formula & symmetry & system & method & remark & result \\
\hline
GaAl6P6Sb & R3m, #160 & - & r2SCAN & doubtful: the gap is so narrow that the bands may be crossed or inverted & theoretical smallest direct gap 0.528 eV \\
Sr3PbBr6Cl2 & C2/m, #12 & - & r²SCAN + SOC & - & valence spin splitting 0.00 meV; valence spin splitting coefficient α 0.00 eV Å; conduction spin splitting 0.00 meV; conduction spin splitting coefficient α 0.00 eV Å \\
Cu2P3O10 & P21/m, #11 & - & r2SCAN & - & shear modulus 45.7 GPa; Young's modulus 118 GPa; Poisson ratio 0.29; density 3.76 g/cm³; hydrostatic bulk modulus 85.9 GPa; universal anisotropy index 1.4 \\
HgAlSBr & P3m1, #156 & - & HSE03 & - & theoretical band gap 1.71 eV \\
HgGaSbTe & R3m, #160 & - & r²SCAN+rVV10 & - & shear modulus 22 GPa; Young's modulus 58 GPa \\
Ti2Ir3Zn2 & C2/m, #12 & iridium-193 Mössbauer spectra & r2SCAN & - & mean isomer shift against Ir metal 0.51 mm/s \\
NpN & Fm-3m & (001) surface, 14.4 Å film & PBEsol & - & density of states within about 0.2 eV of the Fermi level 2.299 states/eV per atom; spin polarisation near the Fermi level 78.96 % \\
Yb(NH2)2 & I41/amd, #141 & - & r2SCAN & - & net spin moment (with spin-orbit coupling) 0.03 μB per formula unit \\
RbCdP & P63/mmc, #194 & on the lattice of KCdP & HSE06 & - & theoretical band gap 1.18 eV \\
K3Y2ScSe6 & C2/m, #12 & - & r²SCAN+rVV10 & - & electron mass (along b) 0.55 m_e; electron mass (at 4° from a) 0.58 m_e; electron mass (at 4° from the normal to the ab plane) 0.92 m_e \\
BaP4Te2 & Pnma, #62 & at 300 K & r²SCAN+rVV10 & - & median speed (heat carriers along the best direction) 2.2 km/s; median lifetime (heat carriers along the best direction) 6.4 ps \\
Ti3RuZn2 & I4/mmm & I4/mmm order with 67% unlike pairs & PBEsol & - & theoretical band gap 0.00 eV \\
Pa2GeO6 & P-1 & temperature: 300 & Boltzmann equation in PET-MAD, on a structure that the potential relaxed and DFT didn't & - & share of the lattice thermal conductivity that is tunnelling between modes at 300 K by the Boltzmann equation in a learned potential 19.15 %; share of the heat-carrying phonons' scattering that is by four-phonon collisions at 300 K by the Boltzmann equation in a learned potential 8.9 %; free path beyond which half of the heat is carried at 300 K by the Boltzmann equation in a learned potential 11.4 nm; lattice thermal conductivity along a at 300 K by the Boltzmann equation in a learned potential 1.68 W/(m K); lattice thermal conductivity along b at 300 K by the Boltzmann equation in a learned potential 2.18 W/(m K); lattice thermal conductivity along c at 300 K by the Boltzmann equation in a learned potential 2.23 W/(m K) \\
Ag2CdSnSe2S2 & Fmm2, #42 & iron replacing tin, in the growth that favours it most & r²SCAN+rVV10 with HSE06 band edges & - & formation energy with Fermi level at valence band top (charge 0) 1.42 eV; formation energy with Fermi level at valence band top (charge -1) 1.51 eV; formation energy with Fermi level at valence band top (charge -2) 3.19 eV \\
AsP3 & Pm, #6 & - & r²SCAN+rVV10 & - & layer thickness between outermost nuclei 1.33 Å; layer spacing in the crystal 3.29 Å; shortest contact between layers 2.83 Å \\
C10H8FeN4O2 & P-1, #2 & - & r²SCAN+rVV10 & - & energy above hull 350 meV/atom; cohesive energy 5.06 eV/atom; density 1.77 g/cm³ \\